{"formula": "MgZn3Te4", "sg": "P-4m2", "xc": "PET-OMAD-S+D3(BJ) (machine-learned potential)", "volume of the unit cell [Å³]": 225.4, "number of formula units Z": 1}
{"formula": "AgSn2Sb", "sg": "R-3m", "xc": "r²SCAN+rVV10", "cell volume (hexagonal axes) [Å³]": 308.6, "number of formula units Z": 3, "volume per atom [Å³]": 25.72}
{"formula": "Ge3SeTe2", "sg": "P3m1", "xc": "HSE06 hybrid DFT", "volume of the conventional unit cell (Z = 1) [Å³]": 156.6, "volume per atom [Å³]": 26.09}
{"formula": "CdBr2", "sg": "P63mc", "xc": "rVV10", "cell volume V [Å³]": 176.7, "number of formula units Z": 2}
{"formula": "MnPtSe3S", "sg": "Pm", "xc": "rev-vdW-DF2", "conventional cell volume [Å³]": 119.4, "number of formula units Z": 1, "volume per atom [Å³]": 19.90}
{"formula": "Mn2SbBi", "sg": "R-3m", "xc": "HSE06 hybrid DFT", "volume of the conventional unit cell (hexagonal axes) [Å³]": 289.8, "number of atoms in the cell": 12}
{"formula": "HfCo2Cu", "sg": "P4/mmm", "xc": "TPSS", "conventional cell volume (Z = 1) [Å³]": 50.78}
{"formula": "BaV(PO4)2", "sg": "C2/m", "xc": "r²SCAN+rVV10", "volume of the conventional unit cell (24 atoms) [Å³]": 318.2}
{"formula": "kesterite-type copper zinc tin sulphide", "xc": "DFT (PBE)", "cell volume [Å³]": 327.2, "number of formula units Z": 2}
{"formula": "Fe25Si9", "sg": "P-3", "xc": "r2SCAN meta-GGA", "conventional cell volume (34 atoms) [Å³]": 392.0}
{"formula": "Li2CuCl3", "sg": "P-3m1", "xc": "optB88-vdW", "volume of the conventional unit cell (Z = 1) [Å³]": 102.5, "volume per atom [Å³]": 17.09}
{"formula": "NbRu5Al4", "sg": "P4/mmm", "xc": "PET-OMAD-S (machine-learned potential)", "cell volume V [Å³]": 136.7, "number of formula units Z": 1}
{"formula": "YAgTeS", "sg": "R-3m", "xc": "r²SCAN+rVV10", "volume of the unit cell (hexagonal axes, Z = 6) [Å³]": 609.1, "volume per atom [Å³]": 25.38}
{"formula": "MgNiFeO4", "sg": "C2/m", "xc": "r²SCAN+U", "cell volume [Å³]": 291.2, "number of formula units Z": 4}
{"formula": "Cs2Li2SeTe", "sg": "P4mm", "xc": "HSE06 hybrid DFT", "unit-cell volume [Å³]": 193.6, "number of formula units Z": 1, "volume per atom [Å³]": 32.27}
{"formula": "gallium iron oxide (FeGaO3)", "sg": "P1", "xc": "r²SCAN+U", "cell volume [Å³]": 418.4, "number of formula units Z": 8}
{"formula": "WN", "sg": "C2/m", "xc": "DFT (PBEsol)", "volume of the conventional unit cell (Z = 4) [Å³]": 85.87}
{"formula": "SrPbSiS4", "sg": "P21/m", "xc": "r²SCAN+rVV10", "volume of the conventional unit cell (14 atoms) [Å³]": 337.0}
{"formula": "Ti4SnPN2", "sg": "P-6m2", "xc": "vdW-DF3-opt1", "cell volume [Å³]": 104.3, "number of formula units Z": 1}
{"formula": "LiRuIn2", "sg": "Fm-3m", "xc": "DFT (PBEsol)", "cell volume V [Å³]": 265.5, "number of atoms in the cell": 16}
{"formula": "cubic double perovskite Sr2ZnMoO6", "xc": "DFT (PBEsol)", "unit cell volume (40 atoms) [Å³]": 495.1, "volume per atom [Å³]": 12.38}
{"formula": "Bi4Se2S", "sg": "R-3m", "xc": "DFT-LDA", "unit cell volume (hexagonal axes, 21 atoms) [Å³]": 594.4, "volume per atom [Å³]": 28.30}
{"formula": "ScZrRuPt", "sg": "I-4m2", "xc": "DFT (PBEsol)", "volume of the unit cell [Å³]": 136.5, "number of formula units Z": 2, "volume per atom [Å³]": 17.06}
{"formula": "antiferrodistortive strontium titanium trioxide", "xc": "PET-MAD-S 1.6 (machine-learned potential)", "unit cell volume (20 atoms) [Å³]": 238.2, "volume per atom [Å³]": 11.91}
{"formula": "CsAsTe2", "sg": "R3m", "xc": "TPSS", "unit cell volume (hexagonal axes) [Å³]": 434.9, "number of atoms in the cell": 12, "volume per atom [Å³]": 36.24}
{"formula": "InGe2Bi", "sg": "I-42d", "xc": "r²SCAN+rVV10", "volume of the unit cell (16 atoms) [Å³]": 486.1}
{"formula": "In4PAsSb2", "sg": "I-42m", "xc": "r2SCAN meta-GGA", "unit cell volume [Å³]": 496.0, "number of atoms in the cell": 16, "volume per atom [Å³]": 31.00}
{"formula": "PtNi5Al2", "sg": "R-3m", "xc": "SCAN", "unit cell volume (hexagonal axes) [Å³]": 275.5, "number of formula units Z": 3}
{"formula": "Eu2SiO3S", "sg": "C2/m", "xc": "r²SCAN+rVV10", "cell volume V [Å³]": 434.6, "number of atoms in the cell": 28}
{"formula": "MnFe4Co3", "sg": "Pm", "xc": "PET-OMat-S (machine-learned potential)", "unit cell volume [Å³]": 91.86, "number of atoms in the cell": 8, "volume per atom [Å³]": 11.48}
{"formula": "beta-elemental tin", "sg": "I41/amd", "xc": "DFT (PBEsol)", "volume of the conventional unit cell (4 atoms) [Å³]": 107.4}
{"formula": "Zn(IO3)2·H2O", "sg": "P21/c", "xc": "r²SCAN0", "conventional cell volume (Z = 4) [Å³]": 647.5}